When CuFrPuTe3 [Cmcm] is calculated with r2SCAN+rVV10, the energy separation to the next valence band of the same spin is 0.03 eV.

We ran r2SCAN+rVV10 on hexagonal RhTe (10-10) covered by cubic LaCd (110) and found that its ideal work of separation (W_sep) is 2.31 J/m^2, its d_min (film–substrate) is 3.00 angstrom and its Φ(film) − Φ(substrate) is -1.53 eV.

We ran r2SCAN on Cs3RbI4 [Cmmm] and found that its lowest Γ-point phonon frequency excluding acoustic modes (imaginary reported as negative) is 20.28 cm-1, its relative permittivity εr (electronic contribution, averaged over directions) is 2.631 and its n_avg (long-wavelength limit, mean over directions) is 1.622.

We ran r2SCAN with HSE06 band edges on an O-on-Ge antisite (OGe) in cubic antiperovskite Ca3GeO [Pm-3m] (remark: further charges may be stable) and found that its no-phonon line energy for electron trapping by the defect in charge state +1 is 0.25 eV, its dFC (electron capture, initial charge state +1) is 0.24 eV, its mean phonon energy ħω for electron capture at q = +1 is 34 meV, its lower bound on the Huang–Rhys factor S for electron capture in charge state +1 is 7.1 and its classical ΔEb for nonradiative electron capture at charge +1 is 0.00 eV.